| compound | space group | functional | volume [Å³/atom] |
|---|---|---|---|
| Y5Se5S2 | C2/m, monoclinic | r2SCAN+rVV10 | 25 |